{"compound": "B₄PAsSb₂", "space_group": "R3m", "system": "-1% uniaxial strain parallel to [112̄0]", "method": "DFT-r2SCAN", "lowest zone-center optical phonon frequency (negative if imaginary) [cm⁻¹]": 82.43}
{"compound": "BeCdGeS3O", "space_group": "P1", "method": "DFT-r2SCAN", "lowest zone-center optical phonon frequency (negative if imaginary) [cm⁻¹]": 82.57, "average high-frequency dielectric constant": 5.184, "directionally averaged long-wavelength refractive index": 2.277}
{"compound": "TaPd₂", "space_group": "Immm", "system": "-1.5% uniaxial strain parallel to [001]", "method": "DFT-PBEsol", "lowest zone-center optical phonon frequency (negative if imaginary) [cm⁻¹]": 119.4}
{"compound": "wurtzite InN", "space_group": "P63mc", "method": "rev-vdW-DF2", "lowest zone-center optical phonon frequency (negative if imaginary) [cm⁻¹]": 79.63}
{"compound": "Mg₃CdZn₂S₆", "space_group": "P3m1", "method": "PET-MAD-S 1.6+D3(BJ) (machine-learned potential)", "lowest zone-center optical phonon frequency (negative if imaginary) [cm⁻¹]": 33.13, "Tr(κL)/3 at 300 K [W/m·K]": 9.633, "lattice thermal conductivity κ⊥ (normal to c) at 300 K [W/m·K]": 12.20, "c-axis lattice thermal conductivity at 300 K [W/m·K]": 4.494, "average κL at 300 K (isotopically pure) [W/m·K]": 10.06}
{"compound": "MgFePd₆", "space_group": "P4/mmm", "method": "DFT-PBEsol", "lowest zone-center optical phonon frequency (negative if imaginary) [cm⁻¹]": 102.6}
{"compound": "BaAu₂P₂", "space_group": "P2₁/m", "method": "DFT-PBEsol", "lowest zone-center optical phonon frequency (negative if imaginary) [cm⁻¹]": -26.88}
{"compound": "ScAgZnAl", "space_group": "F4̄3m", "system": "+2% biaxial strain parallel to (001)", "method": "DFT-r2SCAN", "lowest zone-center optical phonon frequency (negative if imaginary) [cm⁻¹]": 117.7}
{"compound": "In2Al3AsP4", "space_group": "R3m", "method": "DFT-PBEsol", "lowest zone-center optical phonon frequency (negative if imaginary) [cm⁻¹]": 41.80}
{"compound": "Ti₂PdPtZn₂In₂", "space_group": "P4̄m2", "method": "DFT-r2SCAN", "lowest zone-center optical phonon frequency (negative if imaginary) [cm⁻¹]": -36.31}
{"compound": "HfTi₂SiC₄", "space_group": "P3m1", "method": "DFT (LDA)", "lowest zone-center optical phonon frequency (negative if imaginary) [cm⁻¹]": 74.64}
{"compound": "beta-Co₂As₂O₇", "space_group": "C2/m", "system": "at 15 GPa", "method": "DFT-PBEsol", "lowest zone-center optical phonon frequency (negative if imaginary) [cm⁻¹]": -122.8}
{"compound": "Cs₂Ca₂AsBi", "space_group": "P4mm", "method": "DFT-r2SCAN", "lowest zone-center optical phonon frequency (negative if imaginary) [cm⁻¹]": 35.85, "Tr(κL)/3 at 300 K [W/m·K]": 1.107, "lattice thermal conductivity κ⊥ (normal to c) at 300 K [W/m·K]": 1.417, "c-axis lattice thermal conductivity at 300 K [W/m·K]": 0.486, "average κL at 300 K (isotopically pure) [W/m·K]": 1.118}
{"compound": "In₄BP₄As", "space_group": "I4̄m2", "system": "at 1 GPa", "method": "DFT-PBEsol", "lowest zone-center optical phonon frequency (negative if imaginary) [cm⁻¹]": 38.07}
{"compound": "Al2Se5", "space_group": "C2/m", "system": "-1% uniaxial strain along [010]", "method": "SevenNet-0+D3(BJ) (machine-learned potential)", "lowest zone-center optical phonon frequency (negative if imaginary) [cm⁻¹]": -110.2}
{"compound": "Na₂AlGaTe₄", "space_group": "I4̄2m", "method": "DFT-r2SCAN", "lowest zone-center optical phonon frequency (negative if imaginary) [cm⁻¹]": 54.17}